Calculated properties

| Formula | Space group | Case | Theory | Remark | Result |
|---|---|---|---|---|---|
| Ge(BF$_{4}$)$_{2}$ | C2 | - | r2SCAN+rVV10 and r2SCAN | - | stiffness coefficient c$_{44}$ 13.2 GPa; stiffness coefficient c$_{55}$ 27.5 GPa; stiffness coefficient c$_{66}$ 10.1 GPa; stiffness coefficient c$_{15}$ 6.9 GPa; stiffness coefficient c$_{25}$ -3.4 GPa; stiffness coefficient c$_{35}$ 8.7 GPa |
| MgRuF$_{6}$ | R$\bar{3}$ | - | DFT (r2SCAN) | - | Ru 4d electron count per atom (filled states) 5.5; occupied Ru 4d band center relative to the valence band maximum -4.05 eV; F 2p electron count per atom (filled states) 5.6; occupied F 2p band center relative to the valence band maximum -4.88 eV |
| potassium lanthanum sulfide | R$\bar{3}$m | under uniaxial strain of +3% in the [1$\bar{1}$00] direction | DFT (r2SCAN) | - | lowest zone-centre optic mode frequency (negative when imaginary) 91.36 cm⁻¹; orientationally averaged electronic relative permittivity ε$_{r}$,∞ 4.336; static refractive index n(0) averaged over directions 2.082 |
| crystalline Nb$_{3}$MoN$_{4}$/a-ZrO$_{2}$ stack, interfacial oxygen 4.5 nm⁻² | - | - | r2SCAN with HSE06 band edges | a learned potential made the glass; doubtful | hole injection barrier 3.244 eV |
| NaRaY(BO3)2 | R-3 | - | DFT (r2SCAN) | - | m*$_{DOS}$ (electrons) 0.48 mₑ; effective density of states in the conduction band at 300 K 8.2e+18 per cm³; energy offset of the second conduction band from the first 1.07 eV; effective mass of holes 2.0 mₑ; effective hole mass for density of states calculations 2.7 mₑ; effective density of states for holes at T = 300 K 1.1e+20 per cm³ |
| MnGeS$_{4}$ | C2/m | - | DFT (r2SCAN) | - | theoretical band gap 0.00 eV |
| Mg$_{2}$PdZn$_{3}$ | R$\bar{3}$m | - | DFT (r2SCAN) | - | N_4d(E$_{F}$) of Pd in states/(eV·Pd atom) 0.14; N_3d(E$_{F}$) of Zn in states/(eV·Zn atom) 0.005 |
| Mg$_{2}$Ti$_{3}$O$_{8}$ | P6$_{3}$mc | hole trapped by its own lattice distortion | DFT (r2SCAN) | - | polaron self-trapping energy 0.96 eV; height of the level above the top of the valence band 2.30 eV; lattice distortion energy 1.34 eV |